Cs2Pb2F3I3 (Pmm2, #25) / PBE / cell volume (Z = 1) 422.5 Å³ / volume per atom 42.25 Å³
intermetallic PtAl4 (Ccce, #68) / PBEsol / cell volume (Z = 4) 350.4 Å³
NiPd8Ga2 (C2/m) / r2SCAN / cell volume 318.8 Å³ / number of formula units Z 2
Ruddlesden-Popper Ba2SnO4 (I4/mmm) / r²SCAN+rVV10 / cell volume 227.5 Å³ / number of formula units Z 2
La3GeI3 (I4132, #214) / r²SCAN+rVV10 / cell volume (Z = 8) 2024 Å³ / volume per atom 36.14 Å³
Au2Pb (Fd-3m) / SevenNet-0 (machine-learned potential) / cell volume (24 atoms) 534.7 Å³
CdZn3Se4 (cadmium zinc selenide) (I-42m, #121) / PBEsol / cell volume 379.9 Å³ / number of formula units Z 2 / volume per atom 23.74 Å³
RbHTe (P21/m, #11) / SevenNet-0 (machine-learned potential) / cell volume (Z = 2) 211.4 Å³
intermetallic La4ScAg (P4/mmm, #123) / r2SCAN / cell volume (Z = 1) 195.9 Å³ / volume per atom 32.65 Å³
Ba2CaUO6 (barium calcium uranium oxide) (P21/c, #14) / LDA / cell volume (20 atoms) 310.9 Å³ / volume per atom 15.54 Å³
MgBe2Te3 (Cc) / r2SCAN / cell volume (Z = 4) 624.5 Å³
intermetallic LiTiCu4 (F-43m, #216) / r2SCAN / cell volume (24 atoms) 312.8 Å³
karelianite (vanadium sesquioxide) / HSE03 / cell volume (hexagonal axes) 303.5 Å³ / number of atoms in the cell 30 / volume per atom 10.12 Å³
wurtzite mercury telluride / PBE / cell volume 141.9 Å³ / number of atoms in the cell 4
Mg3Y3ZnSi2 (magnesium yttrium zinc silicide) (P-62m, #189) / PBEsol / cell volume 188.7 Å³ / number of formula units Z 1 / volume per atom 20.97 Å³
intermetallic Y2ZnNi3 (R-3m, #166) / MS1 / cell volume (hexagonal axes) 285.6 Å³ / number of formula units Z 3
intermetallic Rb2AuBi (P63/mmc, #194) / r²SCAN+rVV10 / cell volume 287.0 Å³ / number of atoms in the cell 8 / volume per atom 35.87 Å³
Li2MoBr6 (lithium molybdenum bromide) (R-3, #148) / r²SCAN+U+rVV10 / cell volume (hexagonal axes, 27 atoms) 687.7 Å³ / volume per atom 25.47 Å³
Ta2VPt (P4/mmm) / rev-vdW-DF2 / cell volume (Z = 1) 64.35 Å³ / volume per atom 16.09 Å³
Li5Mn2P4 (lithium manganese phosphide) (I-4, #82) / r2SCAN / cell volume (Z = 2) 383.9 Å³
Zr2AsPTeSe (Cm, #8) / rev-vdW-DF2 / cell volume 257.6 Å³ / number of atoms in the cell 12
Y2Co2Se5 (yttrium cobalt selenide) (C2/m, #12) / r²SCAN+rVV10 / cell volume 456.8 Å³ / number of formula units Z 2
ZrTiS3Se (Cm, #8) / r²SCAN+D3(BJ) / cell volume 259.9 Å³ / number of formula units Z 2
SrMg3O4 (strontium magnesium oxide) (Pm-3m, #221) / PBE / cell volume 99.48 Å³ / number of formula units Z 1
ZrAsSe (P4/nmm, #129) / r2SCAN / cell volume (Z = 2) 119.2 Å³
Y8Bi3Sb3 (C2) / r²SCAN+rVV10 / cell volume (28 atoms) 798.0 Å³
Bi8TiF6 (bismuth titanium fluoride) (P21/m, #11) / r2SCAN / cell volume 792.6 Å³ / number of formula units Z 2 / volume per atom 26.42 Å³
Sr2AsCl (R-3m, #166) / vdW-DF2 / cell volume (hexagonal axes) 396.7 Å³ / number of formula units Z 3
PdPtSe2 (palladium platinum selenide) (C2/m, #12) / LDA / cell volume (16 atoms) 299.8 Å³
ZrNb3Fe4P4 (zirconium niobium iron phosphide) (Pm, #6) / MACE-MPA-0 (machine-learned potential) / cell volume (12 atoms) 157.3 Å³
Nb10Si7 (niobium silicide) (P-31m, #162) / r²SCAN+SOC / cell volume 271.6 Å³ / number of formula units Z 1
TaRuO4 (tantalum ruthenium oxide) (Cmmm, #65) / PBE / cell volume (12 atoms) 138.4 Å³